DFT results

| formula | space group | functional | result |
|---|---|---|---|
| HfOsAs | P-62m | r²SCAN | cell volume 146.2 Å³; number of formula units Z 3; volume per atom 16.25 Å³ |
| Pt2Ni3Pb4 | P3m1 | LDA | cell volume 164.0 Å³; number of formula units Z 1 |
| Ca3NF3 | Pm-3m | PET-MAD-S 1.6 (machine-learned potential) | cell volume 110.0 Å³; number of atoms in the cell 7; volume per atom 15.71 Å³ |
| perovskite ErScO3 | - | HSE06 | cell volume 240.2 Å³; number of formula units Z 4; volume per atom 12.01 Å³ |
| Ag2ZnSiTe4 | I-42m | LDA | cell volume (Z = 2) 461.2 Å³ |
| CaBe(CO3)2 | Pc | r²SCAN | cell volume 245.6 Å³; number of formula units Z 2 |
| SiO2 | C2221 | LDA | cell volume 348.8 Å³; number of atoms in the cell 24 |
| GdZn3O4 | P-3m1 | r²SCAN | cell volume 227.5 Å³; number of atoms in the cell 16 |